RbCuMgS2 (space group Cmme) was studied in DFT-HSE06, where its computed E<sub>g</sub> equals 3.55 eV. B<sub>9</sub>C<sub>2</sub>N<sub>9</sub> (space group R3m, no. 160) was studied in DFT-HSE06, where its computed E<sub>g</sub> equals 2.63 eV. Within DFT-HSE06, CsRbAuP (space group Ama2) is found to have a computed E<sub>g</sub> of 1.58 eV. sodium molybdenum sulfide (Na<sub>2</sub>MoS<sub>4</sub>) (space group P2<sub>1</sub>/m, no. 11) was studied in DFT-HSE06, where its computed E<sub>g</sub> equals 1.95 eV.